| compound | space group | theory | result |
|---|---|---|---|
| SiH<sub>3</sub>F | P2<sub>1</sub>/c, #14 | r²SCAN+D4 | cell volume 247.4 Å³; number of formula units Z 4 |
| CePt<sub>2</sub>Si<sub>2</sub> | P4/nmm, #129 | DFT-r2SCAN | cell volume 178.3 Å³; number of formula units Z 2 |
| AsSe | Fm-3m, #225 | PET-OMat-S (machine-learned potential) | cell volume 174.2 Å³; number of formula units Z 4 |
| zinc-blende BeSe | - | DFT-PBEsol | cell volume 135.2 Å³; number of atoms in the cell 8 |
| TiO<sub>2</sub> | P3<sub>2</sub>21, #154 | DFT-PBEsol | cell volume (Z = 3) 177.3 Å³ |
| NbSn3S8 | P-3m1 | r²SCAN+D3(BJ) | cell volume 270.8 Å³; number of formula units Z 1 |
| Cd<sub>2</sub>GeSiP<sub>4</sub> | I-4, #82 | DFT-r2SCAN | cell volume 349.0 Å³; number of formula units Z 2 |
| Pd8CdGa3 | P1 | DFT-PBEsol | cell volume (12 atoms) 177.6 Å³ |
| C<sub>5</sub>H<sub>5</sub>Br<sub>3</sub>GaN | P2<sub>1</sub>/c, #14 | DFT (LDA) | cell volume (Z = 4) 863.0 Å³; volume per atom 14.38 Å³ |
| Nb<sub>2</sub>BrCl | P-6, #174 | r²SCAN+rVV10 | cell volume (12 atoms) 296.6 Å³; volume per atom 24.72 Å³ |
| Ra<sub>2</sub>AcTaO<sub>6</sub> | R-3, #148 | DFT-r2SCAN | cell volume (hexagonal axes) 520.8 Å³; number of atoms in the cell 30 |
| Li<sub>2</sub>Y | Fd-3m, #227 | PET-OMat-S (machine-learned potential) | cell volume 570.5 Å³; number of atoms in the cell 24; volume per atom 23.77 Å³ |
| HfTiW<sub>2</sub>Si<sub>4</sub> | Pm, #6 | DFT-PBEsol | cell volume 117.7 Å³; number of formula units Z 1 |
| NaMgSb | P4/nmm, #129 | DFT (LDA) | cell volume (Z = 2) 154.5 Å³; volume per atom 25.75 Å³ |
| Cu<sub>2</sub>ZnGeSe<sub>4</sub> | I-4, #82 | B3LYP | cell volume (Z = 2) 373.3 Å³ |
| ZrPt<sub>2</sub>SSe<sub>5</sub> | Cm, #8 | rVV10 | cell volume (18 atoms) 412.9 Å³; volume per atom 22.94 Å³ |